With r²SCAN, we obtain for a defect pair of a fluorine dopant on an oxygen site and an oxygen vacancy defect in rhombohedral LaAlO3 a ΔE relative to the closest pair (lowest found, q = +3, d = 3.57 Å) of -0.15 eV, a ΔE relative to the closest pair (lowest found, q = +3, d = 4.03 Å) of -0.16 eV, a ΔE relative to the closest pair (lowest found, q = +3, d = 4.56 Å) of -0.12 eV, a ΔE relative to the closest pair (lowest found, q = +3, d = 4.74 Å) of -0.13 eV, a ΔE relative to the closest pair (lowest found, q = +3, d = 4.93 Å) of -0.14 eV and a ΔE relative to the closest pair (lowest found, q = +3, d = 5.36 Å) of -0.11 eV.

With HSE06, we obtain for Hg3 S2 Se1 [P63mc] (in the Cd3S2Se lattice) a computed band gap of 0.17 eV.

Calculations on Mg1 N3 Pa1 Sr1 [P21/m] with r²SCAN yield a mean atomic volume of 16.8 Å³/atom.

With r²SCAN, we obtain for Mg4SnGe [R-3m] an rms vibrational amplitude of magnesium along a single axis at T = 0 K of 0.061 Å, an rms vibrational amplitude of tin along a single axis at T = 0 K of 0.039 Å and an rms vibrational amplitude of germanium along a single axis at T = 0 K of 0.044 Å.

With r²SCAN, we obtain for ordered Cs0.5Rb1.5OsO4 [P-3m1] an E_hull of 89 meV per atom, an atomisation energy per atom of 4.46 eV atom⁻¹, a crystal density of 4.82 g/cm^3 and a formation enthalpy with spin-orbit coupling of -1.470 eV atom⁻¹.

With r²SCAN, we obtain for Al10 Os2 Yb1 [Cmcm] (remark: metallic, and in good metals electrons carry most of the heat) a bulk/shear modulus ratio of 1.62, a compressional wave velocity of 5.94 km/s, a transverse elastic wave velocity vt of 3.45 km/s, an average sound velocity of 3.83 km/s, a Debye temp. of 451 K and a minimal lattice thermal conductivity (k_min) of 1.1 W/m-K.

Calculations on Ca1 Cl3 F1 Rb2 [Immm] with r2SCAN + spin-orbit coupling yield an electronic band gap at the r2SCAN+SOC level of 5.90 eV.

With PET-OMAD-S (machine-learned potential), we obtain for a scandium dopant on an yttrium site in Al5 Ni1 Y1 [P4/mmm] (on 1 of 4 sublattice sites) a ΔE_sub of -0.02 eV.

Calculations on holes in Be2 Se3 Zn1 [Cc] with HSE06 + spin-orbit coupling yield a maximum PF/τ at 300 K of 7.2 ×10¹⁰ W/(m K² s), a maximum PF/τ at 600 K of 24 ×10¹⁰ W/(m K² s) and a maximum PF/τ at 900 K of 47 ×10¹⁰ W/(m K² s).

With r²SCAN, we obtain for Ag7 Pa1 Se6 [R3] an EFG Vzz (Pa) of 12.4 ×10²¹ V/m² and an asymmetry parameter of the electric field gradient at Pa of 0.00.

With r²SCAN, we obtain for Al1 Pd4 Sc5 [P4/mmm] a small-sphere absorption in water over the 400–700 nm range of 27 μm²/μm³ and a small-sphere absorption in water over the 700–1350 nm range of 7.4 μm²/μm³.

With PBEsol+DMFT, we obtain for Co1 Mn1 Zn2 [I4/mmm] (under 9 GPa) a largest long-lived d-shell local moment in the paramagnetic state of 3.031 μ_B and a largest instantaneous d-shell moment m_inst of 3.251 μ_B.

Calculations on S2 Se2 Sn3 Te2 [P3m1] (P3m1-ordered, unlike-pair fraction 0%) with HSE06+D3(BJ) yield a computed band gap of 0.00 eV.

Calculations on F11 Na1 Pd1 Zr2 [C2/m] with r2SCAN shifted to the HSE06 gap yield an absorption threshold for vertical transitions at α = 1 μm⁻¹ of 4.46 eV, a computed offset of the absorption onset above the band gap of 0.01 eV, an absorption threshold for vertical transitions at α = 10 μm⁻¹ of 4.50 eV, a direct-transition absorption coefficient α(589 nm) of 0.00 per μm and an ideal PCE at 0.5 μm absorber thickness (direct transitions only) of 0.0 %.

Calculations on MnPd9Pt2 [P4/mmm] with r²SCAN yield a shear modulus μ of 63.0 GPa, a Young modulus of 170 GPa, a Poisson ratio of 0.35, a crystal density of 13 g/cm^3, a bulk modulus (K) of 189 GPa and a universal anisotropy index A^U of 0.90.

Calculations on the (10-16) Co2 Fe7 surface [P-3m1] with r²SCAN yield a workfunction of 4.15 eV.